Calculated properties

## As2Te2TiZr (Pmmm)
r2SCAN+rVV10 results
unit-cell volume (12 atoms): 257.8 Å³

## CMoNNb (R3m)
MACE-MPA-0 (machine-learned potential) results
unit-cell volume (hexagonal axes, 12 atoms): 128.8 Å³

## Br2Cl2GeNa2 (Cmmm)
DFT-PBEsol results
unit-cell volume (14 atoms): 370.7 Å³
volume per atom: 26.48 Å³

## Na (P63/mmc)
PW91 results
unit-cell volume (2 atoms): 73.15 Å³

## Au4CuPd4 (I4/mmm)
DFT-r2SCAN results
unit-cell volume: 282.6 Å³
number of formula units Z: 2

## Cd2MgO4Zn (Pmmm)
DFT-PBE results
unit-cell volume: 96.68 Å³
number of formula units Z: 1
volume per atom: 12.09 Å³

## Ca2InIrPd (Pnma)
DFT-r2SCAN results
unit-cell volume: 448.9 Å³
number of atoms in the cell: 20
volume per atom: 22.44 Å³

## Rh2Sb (Fm-3m)
optB86b-vdW results
unit-cell volume: 216.5 Å³
number of formula units Z: 4
volume per atom: 18.04 Å³